compound  symmetry  functional  result
orthorhombic Hf₃TiIr₆  Amm2, no. 38  PET-OMat-S (machine-learned potential)  unit cell volume 335.0 Å³; number of atoms in the cell 20; volume per atom 16.75 Å³
monoclinic Ba₂SbO₂SBr  P2₁/m, no. 11  r2SCAN+rVV10  unit cell volume 359.4 Å³; number of atoms in the cell 14; volume per atom 25.67 Å³
hexagonal TaCr₂AlC₂  P6₃/mmc, no. 194  PET-OMat-S (machine-learned potential)  cell volume (12 atoms) 138.8 Å³; volume per atom 11.57 Å³
hexagonal Pd₃Al  P6₃/mmc, no. 194  HSE06  unit-cell volume 116.5 Å³; number of atoms in the cell 8; volume per atom 14.56 Å³
tetragonal VMo₂  I4/mmm, no. 139  HSE06  cell volume V (6 atoms) 87.13 Å³; volume per atom 14.52 Å³
tetragonal InNi₃  I4/mmm, no. 139  PBEsol  unit cell volume 99.83 Å³; number of formula units Z 2
cubic TiNi₄Au  F4̄3m, no. 216  LDA  unit cell volume 281.9 Å³; number of formula units Z 4
orthorhombic La₂BiTe  Cmme, no. 67  PET-MAD-S 1.6 (machine-learned potential)  volume of the unit cell 1135 Å³; number of atoms in the cell 32
tetragonal BaCu₂O₄  P4/mnc, no. 128  r2SCAN+rVV10  unit cell volume 216.6 Å³; number of formula units Z 2; volume per atom 15.47 Å³
BaCoCu2  R-3m  PET-OMat-S (machine-learned potential)  unit cell volume (hexagonal axes) 253.1 Å³; number of atoms in the cell 12
tetragonal BaPt₂Zn₂  I4/mmm, no. 139  r2SCAN+SOC  volume of the unit cell (Z = 2) 208.4 Å³
orthorhombic Tm₂AlSi₂  Immm, no. 71  PBE  unit cell volume (10 atoms) 196.5 Å³
SrO2  C2/c  r2SCAN+rVV10  conventional cell volume 175.1 Å³; number of formula units Z 4
tetragonal plumbous fluoride (PbF₂)  P4₂/mnm, no. 136  r²SCAN  cell volume V 122.6 Å³; number of atoms in the cell 6
famatinite-type Ga₃AlAs₄  -  PBEsol+D3(BJ)  volume of the unit cell 359.8 Å³; number of formula units Z 2
CsSbSTe  R3m  r²SCAN  conventional cell volume (hexagonal axes) 411.8 Å³; number of atoms in the cell 12